| crystal | space group | system | functional | remark | result |
|---|---|---|---|---|---|
| LaMo6Se8 | R-3 | (10-11) surface, ending in half a plane of La over Se | r2SCAN | - | mean tensile surface stress (τ11 + τ22)/2 -1.7 N/m |
| Al1 Ca1 H5 | P2₁/c | - | r2SCAN | - | K0 47 GPa |
| CoTl on amorphous HfO2 | - | - | r²SCAN with HSE06 band edges | a learned potential made the glass; doubtful | barrier height ΦBp 3.924 eV |
| Sb2TeS2 | R3m | - | r²SCAN+rVV10 | - | effective mass of electrons in the (001) plane 0.40 m_e; effective mass of electrons along the crystallographic c axis 0.99 m_e |
| Cr1 Nb6 O4 | I4mm | j: 0.85, double counting: following, bands: pbesol, kelvin: 600 | PBEsol+DMFT at 600 K with J = 0.85 eV, paramagnetic | - | calculated paramagnetic-phase band gap from dynamical mean-field theory 0.0 eV; DMFT mass enhancement 1/Z 1.50; γ_DMFT per f.u. 17.8 mJ/(mol K²); largest long-lived local moment along one axis in paramagnetic DMFT 1.13 μB; largest instantaneous local magnetic moment along one axis from DMFT 2.46 μB |
| Ca3 Mg1 Te4(201) surface | Cmmm | - | RPBE | - | C adsorption energy (RPBE) 5.54 eV |
| C₄H₁₀N₁₆O₈ | P-1 | - | r²SCAN+rVV10 shifted to the HSE06 gap | - | E_onset (direct absorption, α = 1/μm) 3.31 eV; calculated offset of the absorption onset above the band gap 0.09 eV; E_onset (direct absorption, α = 10/μm) 4.47 eV; direct-transition absorption coefficient α(589 nm) 0.00 per μm; maximum theoretical PV efficiency for a 0.5-micrometer-thick absorber (direct absorption only) 1.3 % |
| As2 Co1 Ru1 Sr1 | I-4m2 | - | r2SCAN | - | E_form -0.7 eV/atom |